Simulation summary

HgZnSe2 in Pmn21, holes by r²SCAN with spin–orbit coupling (remark: The undoped crystal's own electrons and holes change the coefficient by 10 μV/K or more up to 10¹⁹ per cm³ at 600 K and up to 10¹⁹ at 900 K, and the second set's often at heavier doping and lower temperature too. Those values, of which some even have their sign reversed, hang on the gap, and on giving electrons and holes the same relaxation time. r2SCAN usually makes a gap too narrow) -> thermoelectric power at 300 K and a carrier density of 1e+18 cm⁻³ 460 μV/K, thermoelectric power at 300 K and a carrier density of 1e+19 cm⁻³ 272 μV/K, thermoelectric power at 300 K and a carrier density of 1e+20 cm⁻³ 123 μV/K, thermoelectric power at 300 K and a carrier density of 1e+21 cm⁻³ 35 μV/K
RbIn3Cr2O8(OH)6 in R-3m, electrons by HSE06 with spin–orbit coupling (remark: The electrons are so heavy that they may hop rather than move in bands, which the calculation assumes) -> thermoelectric power at 300 K and a carrier density of 1e+18 cm⁻³ -769 μV/K, thermoelectric power at 300 K and a carrier density of 1e+19 cm⁻³ -571 μV/K, thermoelectric power at 300 K and a carrier density of 1e+20 cm⁻³ -372 μV/K, thermoelectric power at 300 K and a carrier density of 1e+21 cm⁻³ -173 μV/K
Cu2ZrTe2Se in C2/m, holes by HSE06 with spin–orbit coupling -> thermoelectric power at 300 K and a carrier density of 1e+18 cm⁻³ 390 μV/K, thermoelectric power at 300 K and a carrier density of 1e+19 cm⁻³ 201 μV/K, thermoelectric power at 300 K and a carrier density of 1e+20 cm⁻³ 70 μV/K, thermoelectric power at 300 K and a carrier density of 1e+21 cm⁻³ 27 μV/K
Ba2InGaO5 in Imma, #74, hole-type charge carriers by HSE06 with spin–orbit coupling -> thermoelectric power at 300 K and a carrier density of 1e+18 cm⁻³ 526 μV/K, thermoelectric power at 300 K and a carrier density of 1e+19 cm⁻³ 328 μV/K, thermoelectric power at 300 K and a carrier density of 1e+20 cm⁻³ 133 μV/K, thermoelectric power at 300 K and a carrier density of 1e+21 cm⁻³ 16 μV/K
AgCuIn2S4 in I-42m, #121, hole-type charge carriers by r²SCAN with spin–orbit coupling (remark: The undoped crystal's own electrons and holes change the coefficient by 10 μV/K or more up to 10¹⁹ per cm³ at 600 K and up to 10²⁰ at 900 K, and the second set's often at heavier doping and lower temperature too. Those values, of which some even have their sign reversed, hang on the gap, and on giving electrons and holes the same relaxation time. r2SCAN usually makes a gap too narrow. HSE06 gives these bands a gap of 1.09 eV) -> thermoelectric power at 300 K and a carrier density of 1e+18 cm⁻³ 556 μV/K, thermoelectric power at 300 K and a carrier density of 1e+19 cm⁻³ 366 μV/K, thermoelectric power at 300 K and a carrier density of 1e+20 cm⁻³ 192 μV/K, thermoelectric power at 300 K and a carrier density of 1e+21 cm⁻³ 75 μV/K
CrGa4 in Im-3m, #229, hole-type charge carriers by r²SCAN with spin–orbit coupling (remark: The undoped crystal's own electrons and holes change the coefficient by 10 μV/K or more up to 10²¹ per cm³ at 300 K, up to 10²¹ at 600 K and up to 10²¹ at 900 K, and the second set's often at heavier doping and lower temperature too. Those values hang on the overlap, and on giving electrons and holes the same relaxation time. HSE06 gives these bands no gap) -> thermoelectric power at 300 K and a carrier density of 1e+18 cm⁻³ 19 μV/K, thermoelectric power at 300 K and a carrier density of 1e+19 cm⁻³ 19 μV/K, thermoelectric power at 300 K and a carrier density of 1e+20 cm⁻³ 22 μV/K, thermoelectric power at 300 K and a carrier density of 1e+21 cm⁻³ 32 μV/K
MgZn2N2 in P-3m1, #164, mobile electrons by HSE06 with spin–orbit coupling -> thermoelectric power at 300 K and a carrier density of 1e+18 cm⁻³ -251 μV/K, thermoelectric power at 300 K and a carrier density of 1e+19 cm⁻³ -92 μV/K, thermoelectric power at 300 K and a carrier density of 1e+20 cm⁻³ -25 μV/K
Li3TaO4 (trilithium tantalate) in P2/c, #13, mobile electrons by r²SCAN with spin–orbit coupling -> thermoelectric power at 300 K and a carrier density of 1e+18 cm⁻³ -606 μV/K, thermoelectric power at 300 K and a carrier density of 1e+19 cm⁻³ -410 μV/K, thermoelectric power at 300 K and a carrier density of 1e+20 cm⁻³ -233 μV/K, thermoelectric power at 300 K and a carrier density of 1e+21 cm⁻³ -107 μV/K
MgBeS2 in I-42d, electrons by HSE06 with spin–orbit coupling -> thermoelectric power at 300 K and a carrier density of 1e+18 cm⁻³ -377 μV/K, thermoelectric power at 300 K and a carrier density of 1e+19 cm⁻³ -189 μV/K, thermoelectric power at 300 K and a carrier density of 1e+20 cm⁻³ -56 μV/K
chalcopyrite magnesium silicon diphosphide, mobile electrons by r²SCAN with spin–orbit coupling -> thermoelectric power at 300 K and a carrier density of 1e+18 cm⁻³ -360 μV/K, thermoelectric power at 300 K and a carrier density of 1e+19 cm⁻³ -174 μV/K, thermoelectric power at 300 K and a carrier density of 1e+20 cm⁻³ -51 μV/K
CdZnSn2Sb4 in I-4, electrons by r²SCAN with spin–orbit coupling (remark: The undoped crystal's own electrons and holes change the coefficient by 10 μV/K or more up to 10¹⁸ per cm³ at 300 K, up to 10¹⁹ at 600 K and up to 10¹⁹ at 900 K, and the second set's often at heavier doping and lower temperature too. Those values hang on the gap, and on giving electrons and holes the same relaxation time. r2SCAN usually makes a gap too narrow) -> thermoelectric power at 300 K and a carrier density of 1e+18 cm⁻³ -136 μV/K, thermoelectric power at 300 K and a carrier density of 1e+19 cm⁻³ -124 μV/K, thermoelectric power at 300 K and a carrier density of 1e+20 cm⁻³ -63 μV/K
AlWO4 in C2/m, #12, mobile electrons by r²SCAN+U with spin–orbit coupling -> thermoelectric power at 300 K and a carrier density of 1e+18 cm⁻³ -734 μV/K, thermoelectric power at 300 K and a carrier density of 1e+19 cm⁻³ -536 μV/K, thermoelectric power at 300 K and a carrier density of 1e+20 cm⁻³ -338 μV/K, thermoelectric power at 300 K and a carrier density of 1e+21 cm⁻³ -144 μV/K
Cs2Li14Pb3O14 in Immm, #71, mobile electrons by r²SCAN with spin–orbit coupling -> thermoelectric power at 300 K and a carrier density of 1e+18 cm⁻³ -429 μV/K, thermoelectric power at 300 K and a carrier density of 1e+19 cm⁻³ -237 μV/K, thermoelectric power at 300 K and a carrier density of 1e+20 cm⁻³ -84 μV/K, thermoelectric power at 300 K and a carrier density of 1e+21 cm⁻³ -22 μV/K
AgScP2S6 in P-31c, holes by r²SCAN with spin–orbit coupling -> thermoelectric power at 300 K and a carrier density of 1e+18 cm⁻³ 742 μV/K, thermoelectric power at 300 K and a carrier density of 1e+19 cm⁻³ 544 μV/K, thermoelectric power at 300 K and a carrier density of 1e+20 cm⁻³ 346 μV/K, thermoelectric power at 300 K and a carrier density of 1e+21 cm⁻³ 154 μV/K
ZnInGaSe2S2 in P1, electrons by HSE06 with spin–orbit coupling -> thermoelectric power at 300 K and a carrier density of 1e+18 cm⁻³ -291 μV/K, thermoelectric power at 300 K and a carrier density of 1e+19 cm⁻³ -119 μV/K, thermoelectric power at 300 K and a carrier density of 1e+20 cm⁻³ -31 μV/K
SrIrIn4 in Pmma, #51, mobile electrons by HSE06 with spin–orbit coupling -> thermoelectric power at 300 K and a carrier density of 1e+18 cm⁻³ 1 μV/K, thermoelectric power at 300 K and a carrier density of 1e+19 cm⁻³ 1 μV/K, thermoelectric power at 300 K and a carrier density of 1e+20 cm⁻³ 1 μV/K, thermoelectric power at 300 K and a carrier density of 1e+21 cm⁻³ 3 μV/K
BiPdSbO6 in P312, #149, hole-type charge carriers by HSE06 with spin–orbit coupling -> thermoelectric power at 300 K and a carrier density of 1e+18 cm⁻³ 420 μV/K, thermoelectric power at 300 K and a carrier density of 1e+19 cm⁻³ 231 μV/K, thermoelectric power at 300 K and a carrier density of 1e+20 cm⁻³ 110 μV/K, thermoelectric power at 300 K and a carrier density of 1e+21 cm⁻³ 78 μV/K
NO3Br (bromine mononitrate) in P2_12_12_1, #19, mobile electrons by r²SCAN with spin–orbit coupling -> thermoelectric power at 300 K and a carrier density of 1e+18 cm⁻³ -648 μV/K, thermoelectric power at 300 K and a carrier density of 1e+19 cm⁻³ -450 μV/K, thermoelectric power at 300 K and a carrier density of 1e+20 cm⁻³ -256 μV/K, thermoelectric power at 300 K and a carrier density of 1e+21 cm⁻³ -98 μV/K
PdSnSe3 in C2/m, #12, mobile electrons by r²SCAN with spin–orbit coupling (remark: The undoped crystal's own electrons and holes change the coefficient by 10 μV/K or more up to 10¹⁸ per cm³ at 900 K, and the second set's often at heavier doping and lower temperature too. Those values hang on the gap, and on giving electrons and holes the same relaxation time. r2SCAN usually makes a gap too narrow) -> thermoelectric power at 300 K and a carrier density of 1e+18 cm⁻³ -437 μV/K, thermoelectric power at 300 K and a carrier density of 1e+19 cm⁻³ -245 μV/K, thermoelectric power at 300 K and a carrier density of 1e+20 cm⁻³ -90 μV/K, thermoelectric power at 300 K and a carrier density of 1e+21 cm⁻³ -40 μV/K
HoAl3 in Pm-3m, #221, mobile electrons by r²SCAN with spin–orbit coupling (remark: The undoped crystal's own electrons and holes change the coefficient by 10 μV/K or more up to 10²¹ per cm³ at 300 K, up to 10²¹ at 600 K and up to 10²¹ at 900 K, and the second set's often at heavier doping and lower temperature too. Those values hang on the overlap, and on giving electrons and holes the same relaxation time. r2SCAN can close a real gap. In the DFT code and without spin-orbit coupling, HSE06 gives these bands no gap) -> thermoelectric power at 300 K and a carrier density of 1e+18 cm⁻³ 0 μV/K, thermoelectric power at 300 K and a carrier density of 1e+19 cm⁻³ 0 μV/K, thermoelectric power at 300 K and a carrier density of 1e+20 cm⁻³ 0 μV/K, thermoelectric power at 300 K and a carrier density of 1e+21 cm⁻³ 0 μV/K
Hf2ZrPd4Sb4 in I-42m, #121, hole-type charge carriers by HSE06 with spin–orbit coupling -> thermoelectric power at 300 K and a carrier density of 1e+18 cm⁻³ 539 μV/K, thermoelectric power at 300 K and a carrier density of 1e+19 cm⁻³ 348 μV/K, thermoelectric power at 300 K and a carrier density of 1e+20 cm⁻³ 187 μV/K, thermoelectric power at 300 K and a carrier density of 1e+21 cm⁻³ 63 μV/K
Li2B2Se5 in C2/c, #15, mobile electrons by r²SCAN with spin–orbit coupling -> thermoelectric power at 300 K and a carrier density of 1e+18 cm⁻³ -488 μV/K, thermoelectric power at 300 K and a carrier density of 1e+19 cm⁻³ -292 μV/K, thermoelectric power at 300 K and a carrier density of 1e+20 cm⁻³ -118 μV/K
AgH3C5O3S in P-1, #2, mobile electrons by HSE06 with spin–orbit coupling (remark: The electrons are so heavy that they may hop rather than move in bands, which the calculation assumes) -> thermoelectric power at 300 K and a carrier density of 1e+18 cm⁻³ -683 μV/K, thermoelectric power at 300 K and a carrier density of 1e+19 cm⁻³ -484 μV/K, thermoelectric power at 300 K and a carrier density of 1e+20 cm⁻³ -287 μV/K, thermoelectric power at 300 K and a carrier density of 1e+21 cm⁻³ -93 μV/K
HgC4N3H5Cl2 in P2_1/m, #11, mobile electrons by r²SCAN with spin–orbit coupling -> thermoelectric power at 300 K and a carrier density of 1e+18 cm⁻³ -508 μV/K, thermoelectric power at 300 K and a carrier density of 1e+19 cm⁻³ -313 μV/K, thermoelectric power at 300 K and a carrier density of 1e+20 cm⁻³ -136 μV/K, thermoelectric power at 300 K and a carrier density of 1e+21 cm⁻³ -41 μV/K